We ran r2SCAN+rVV10 on K$_{2}$Sc$_{2}$PuS$_{6}$ (potassium scandium plutonium sulfide) (C2/m) and found that its 3p-projected electron count per K site in the occupied bands is 6.0, its occupied K 3p band center relative to the valence band maximum is -13.32 eV, its 3d-projected electron count per Sc site in the occupied bands is 1.6, its 6d-projected electron count per Pu site in the occupied bands is 2.5, its 5f-projected electron count per Pu site in the occupied bands is 5.0 and its occupied Pu 5f band center relative to the valence band maximum is -1.33 eV.
We ran r2SCAN+U on Mn$_{3}$(SeO$_{3}$)$_{3}$·H$_{2}$O (P$\bar{1}$) and found that its 3d-projected electron count per Mn site in the occupied bands is 5.1, its occupied Mn 3d band center relative to the valence band maximum is -2.68 eV, its 1s-projected electron count per H site in the occupied bands is 0.3, its occupied H 1s band center relative to the valence band maximum is -8.49 eV, its 4p-projected electron count per Se site in the occupied bands is 2.1 and its occupied Se 4p band center relative to the valence band maximum is -6.12 eV.
When PtC$_{2}$N$_{2}$H$_{8}$Cl$_{2}$ (P$\bar{1}$) is calculated with r2SCAN+rVV10, the 2p-projected electron count per N site in the occupied bands is 3.9, the occupied N 2p band center relative to the valence band maximum is -7.73 eV, the 1s-projected electron count per H site in the occupied bands is 0.5, the occupied H 1s band center relative to the valence band maximum is -7.34 eV, the 5d-projected electron count per Pt site in the occupied bands is 8.6 and the occupied Pt 5d band center relative to the valence band maximum is -2.52 eV.
When intermetallic SrMg$_{3}$Al (P2$_{1}$/m) is calculated with r²SCAN, the 3p-projected electron count per Al site in the occupied bands is 3.8 and the DOS-weighted average of E − E$_{F}$ over occupied Al 3p states is -1.87 eV.
When RhP$_{2}$ (rhodium phosphide) (Pnnm) is calculated with r²SCAN, the 4d-projected electron count per Rh site in the occupied bands is 8.1, the DOS-weighted average of E − E$_{F}$ over occupied Rh 4d states is -3.42 eV, the 3p-projected electron count per P site in the occupied bands is 3.4 and the DOS-weighted average of E − E$_{F}$ over occupied P 3p states is -4.02 eV.
When Mn$_{3}$RhS$_{6}$ (manganese rhodium sulfide) (R$\bar{3}$) is calculated with r²SCAN, the 3d-projected electron count per Mn site in the occupied bands is 5.3, the DOS-weighted average of E − E$_{F}$ over occupied Mn 3d states is -3.52 eV, the 4d-projected electron count per Rh site in the occupied bands is 7.8, the DOS-weighted average of E − E$_{F}$ over occupied Rh 4d states is -3.19 eV, the 3p-projected electron count per S site in the occupied bands is 4.6 and the DOS-weighted average of E − E$_{F}$ over occupied S 3p states is -3.84 eV.
We ran r²SCAN on intermetallic MoPdPt$_{4}$ (C2/m) and found that its 4d-projected electron count per Mo site in the occupied bands is 5.1, its DOS-weighted average of E − E$_{F}$ over occupied Mo 4d states is -3.15 eV, its 4d-projected electron count per Pd site in the occupied bands is 9.2, its DOS-weighted average of E − E$_{F}$ over occupied Pd 4d states is -3.29 eV, its 5d-projected electron count per Pt site in the occupied bands is 8.9 and its DOS-weighted average of E − E$_{F}$ over occupied Pt 5d states is -3.64 eV.
When CrZrSbO6 (P42nm) is calculated with r2SCAN+U, the 5p-projected electron count per Sb site in the occupied bands is 1.0, the occupied Sb 5p band center relative to the valence band maximum is -5.33 eV, the 2p-projected electron count per O site in the occupied bands is 5.0 and the occupied O 2p band center relative to the valence band maximum is -3.03 eV.
When Sc$_{2}$Rh$_{12}$Si$_{7}$ (scandium rhodium silicide) (P$\bar{3}$) is calculated with r²SCAN, the 3d-projected electron count per Sc site in the occupied bands is 1.7, the DOS-weighted average of E − E$_{F}$ over occupied Sc 3d states is -2.29 eV, the 4d-projected electron count per Rh site in the occupied bands is 8.4, the DOS-weighted average of E − E$_{F}$ over occupied Rh 4d states is -2.99 eV, the 3p-projected electron count per Si site in the occupied bands is 2.7 and the DOS-weighted average of E − E$_{F}$ over occupied Si 3p states is -4.23 eV.
We ran r²SCAN on intermetallic Pd$_{4}$Zn$_{2}$GaSn (P4/mmm) and found that its 4d-projected electron count per Pd site in the occupied bands is 9.4, its DOS-weighted average of E − E$_{F}$ over occupied Pd 4d states is -3.52 eV, its 3d-projected electron count per Zn site in the occupied bands is 10, its DOS-weighted average of E − E$_{F}$ over occupied Zn 3d states is -7.76 eV, its 4s-projected electron count per Ga site in the occupied bands is 1.2 and its DOS-weighted average of E − E$_{F}$ over occupied Ga 4s states is -7.50 eV.
We ran r²SCAN on PtBaGeSi$_{2}$ (I4mm) and found that its 5p-projected electron count per Ba site in the occupied bands is 5.9, its DOS-weighted average of E − E$_{F}$ over occupied Ba 5p states is -13.24 eV, its 5d-projected electron count per Pt site in the occupied bands is 9.0, its DOS-weighted average of E − E$_{F}$ over occupied Pt 5d states is -4.14 eV, its 4s-projected electron count per Ge site in the occupied bands is 1.5 and its DOS-weighted average of E − E$_{F}$ over occupied Ge 4s states is -8.45 eV.
We ran r²SCAN on intermetallic Zr$_{2}$Ru$_{3}$In (P4/mmm) and found that its 5p-projected electron count per In site in the occupied bands is 2.1 and its DOS-weighted average of E − E$_{F}$ over occupied In 5p states is -3.35 eV.
When C$_{6}$H$_{8}$BrN (Pnma) is calculated with r2SCAN+rVV10, the 4p-projected electron count per Br site in the occupied bands is 5.7 and the occupied Br 4p band center relative to the valence band maximum is -0.16 eV.
When TiRuSi (titanium ruthenium silicide) (Pnma) is calculated with r²SCAN, the 3d-projected electron count per Ti site in the occupied bands is 2.8, the DOS-weighted average of E − E$_{F}$ over occupied Ti 3d states is -2.01 eV, the 4d-projected electron count per Ru site in the occupied bands is 7.5, the DOS-weighted average of E − E$_{F}$ over occupied Ru 4d states is -2.88 eV, the 3p-projected electron count per Si site in the occupied bands is 2.9 and the DOS-weighted average of E − E$_{F}$ over occupied Si 3p states is -3.72 eV.
When SrBiO2Cl (Cmcm) is calculated with r²SCAN, the 3p-projected electron count per Cl site in the occupied bands is 5.7 and the occupied Cl 3p band center relative to the valence band maximum is -2.25 eV.
When Ti4PdCu (Cmmm) is calculated with r²SCAN, the 3d-projected electron count per Ti site in the occupied bands is 2.9, the DOS-weighted average of E − E$_{F}$ over occupied Ti 3d states is -1.40 eV, the 4d-projected electron count per Pd site in the occupied bands is 9.3, the DOS-weighted average of E − E$_{F}$ over occupied Pd 4d states is -3.90 eV, the 3d-projected electron count per Cu site in the occupied bands is 9.7 and the DOS-weighted average of E − E$_{F}$ over occupied Cu 3d states is -3.31 eV.
When intermetallic NbW$_{6}$Mo (Cmmm) is calculated with r²SCAN, the 4d-projected electron count per Nb site in the occupied bands is 4.3, the DOS-weighted average of E − E$_{F}$ over occupied Nb 4d states is -2.78 eV, the 5d-projected electron count per W site in the occupied bands is 4.9, the DOS-weighted average of E − E$_{F}$ over occupied W 5d states is -2.95 eV, the 4d-projected electron count per Mo site in the occupied bands is 5.2 and the DOS-weighted average of E − E$_{F}$ over occupied Mo 4d states is -3.01 eV.
We ran r2SCAN+rVV10 on C$_{5}$H$_{8}$O$_{3}$S$_{2}$ (P2$_{1}$/c) and found that its 3p-projected electron count per S site in the occupied bands is 4.0 and its occupied S 3p band center relative to the valence band maximum is -2.04 eV.
When CaRa$_{2}$PoO$_{6}$ (Fm$\bar{3}$m) is calculated with r²SCAN, the 6p-projected electron count per Po site in the occupied bands is 1.3, the occupied Po 6p band center relative to the valence band maximum is -4.11 eV, the 2p-projected electron count per O site in the occupied bands is 5.2 and the occupied O 2p band center relative to the valence band maximum is -1.41 eV.
We ran r2SCAN+rVV10 on GaCuCOCl$_{4}$ (P$\bar{1}$) and found that its 3d-projected electron count per Cu site in the occupied bands is 9.7, its occupied Cu 3d band center relative to the valence band maximum is -0.87 eV, its 4s-projected electron count per Ga site in the occupied bands is 0.9, its occupied Ga 4s band center relative to the valence band maximum is -8.86 eV, its 4p-projected electron count per Ga site in the occupied bands is 0.9 and its occupied Ga 4p band center relative to the valence band maximum is -3.87 eV.
We ran r²SCAN on intermetallic BaAu$_{2}$ZnGa (I$\bar{4}$m2) and found that its 5p-projected electron count per Ba site in the occupied bands is 6.0, its DOS-weighted average of E − E$_{F}$ over occupied Ba 5p states is -13.66 eV, its 5d-projected electron count per Au site in the occupied bands is 9.7, its DOS-weighted average of E − E$_{F}$ over occupied Au 5d states is -4.83 eV, its 3d-projected electron count per Zn site in the occupied bands is 10 and its DOS-weighted average of E − E$_{F}$ over occupied Zn 3d states is -7.56 eV.
When Zn2(AsO4)(OH) (Pnnm) is calculated with r²SCAN, the 3d-projected electron count per Zn site in the occupied bands is 9.9, the occupied Zn 3d band center relative to the valence band maximum is -4.13 eV, the 1s-projected electron count per H site in the occupied bands is 0.3, the occupied H 1s band center relative to the valence band maximum is -6.01 eV, the 4s-projected electron count per As site in the occupied bands is 0.5 and the occupied As 4s band center relative to the valence band maximum is -9.14 eV.
When C$_{10}$H$_{18}$I$_{2}$O$_{4}$Sn (C2/c) is calculated with r2SCAN+rVV10, the 2p-projected electron count per C site in the occupied bands is 2.9, the occupied C 2p band center relative to the valence band maximum is -5.08 eV, the 2p-projected electron count per O site in the occupied bands is 4.4, the occupied O 2p band center relative to the valence band maximum is -4.76 eV, the 5p-projected electron count per I site in the occupied bands is 5.4 and the occupied I 5p band center relative to the valence band maximum is -0.66 eV.
We ran r²SCAN on type-II clathrate Si (Fd$\bar{3}$m) and found that its 3p-projected electron count per Si site in the occupied bands is 2.8 and its occupied Si 3p band center relative to the valence band maximum is -2.70 eV.